Formula; Space group; Case; Functional; Remark; Result
AgIrS2; P21/m; at 300 K; DFT-r2SCAN; -; "lattice thermal conductivity along the a axis 13 W/(m·K); κL,b 14 W/(m·K); lattice part of the thermal conductivity along c 7.9 W/(m·K)"
AlAgCo2; No. 123; -; MACE-MPA-0 (machine-learned potential); -; min. optical phonon freq. at Γ (imag. as negative) 30.61 1/cm
orthorhombic cesium perrhenate (001) surface; -; terminated by O over O and Re, from the bulk band edges; DFT-r2SCAN; -; conduction band minimum below the vacuum level 3.15 eV
film of cubic TiN(100) on rhombohedral KErS2(10-14); -; -; r2SCAN+rVV10 with HSE06 band edges; "this method failed a lab check: a barrier's change between two metals on one substrate; 4f levels left out"; "electron Schottky barrier 0.501 eV; hole Schottky barrier 2.70 eV"
YZrAg2; Amm2; -; BEEF-vdW; -; "DOS near EF (about ±0.2 eV) 1.317 states/eV per atom; Fermi-surface average of vF 1.905 10⁵ m/s"
double perovskite RuLa2NaO6; -; -; DFT-r2SCAN; -; magnetic moment per atom 0.00 μB/atom
Cu2IrZr; No. 139; -; DFT-r2SCAN; -; "real relative permittivity (n² − k²) at 633 nm 21; Im(ε) at 633 nm 19"
ordered In0.5Al0.5Ge; No. 123; -; BEEF-vdW; -; min. optical phonon freq. at Γ (imag. as negative) 37.22 1/cm
CoMn3Sc2; No. 63; -; DFT-r2SCAN; -; formation enthalpy -0.16 eV per atom
TiCrAgS4; No. 24; -; DFT-r2SCAN; -; "average phonon frequency of the Ag atoms 95 1/cm; average phonon frequency of the Cr atoms 214 1/cm; average phonon frequency of the Ti atoms 177 1/cm; average phonon frequency of the S atoms 258 1/cm"
ordered AlP0.6Sb0.4; No. 160; -3% isotropic strain within the (10-10) plane; DFT-r2SCAN; -; "lattice constant a 4.098 Å; lattice parameter c 48.54 Å; D_calc 3.415 g/cm³; average nearest-neighbor distance 2.405 Å; minimum first-shell distance around P 2.330 Å; longest P–X distance (X = first-shell neighbor) 2.454 Å"
GaMgTm; No. 189; -; DFT-r2SCAN; -; "elastic constant C11 132 GPa; elastic constant C12 28.2 GPa; elastic constant C13 39.9 GPa; elastic constant C33 128 GPa; elastic constant C44 71.0 GPa"